Computed values

Crystal & Symmetry & Method & Result \\
\hline
ordered Mg$_{0.5}$Hg$_{0.5}$Te & P3m1, trigonal & TM & unit cell volume 135.8 Å³; number of atoms in the cell 4 \\
MgS & P63mc & r²SCAN & unit cell volume (20 atoms) 453.8 Å³; volume per atom 22.69 Å³ \\
AlAuBa$_2$Si$_2$ & P$\bar{6}$m2, hexagonal & r²SCAN & unit cell volume 166.6 Å³; number of atoms in the cell 6; volume per atom 27.76 Å³ \\
ordered CdTe$_{0.2}$Se$_{0.8}$ & P3m1, trigonal & r2SCANh & unit cell volume 598.8 Å³; number of atoms in the cell 20 \\
OsVSi & P6$_3$/mmc, hexagonal & PBE & unit cell volume 80.28 Å³; number of formula units Z 2 \\
PbSbO(PO4) & P-1 & r²SCAN & unit cell volume (16 atoms) 239.2 Å³ \\
Re$_3$P & I$\bar{4}$2m, tetragonal & PBE & unit cell volume (Z = 8) 453.4 Å³ \\
Pb3STe2 & P-3m1 & PET-OMat-S (machine-learned potential) & unit cell volume 194.7 Å³; number of formula units Z 1; volume per atom 32.44 Å³ \\
thallium pyrovanadate (Tl$_4$V$_2$O$_7$) & P$\bar{3}$m1, trigonal & PET-MAD-S 1.6 (machine-learned potential) & unit cell volume (13 atoms) 238.7 Å³ \\
Al$_4$W$_2$Sc & I4/mmm, tetragonal & SevenNet-0 (machine-learned potential) & unit cell volume 237.9 Å³; number of formula units Z 2 \\
Co4HfZrSi4 & C2/m & SevenNet-0 (machine-learned potential) & unit cell volume 269.7 Å³; number of formula units Z 2; volume per atom 13.49 Å³ \\
AgCuGa2O4 & P-6m2 & PBEsol & unit cell volume 91.49 Å³; number of formula units Z 1 \\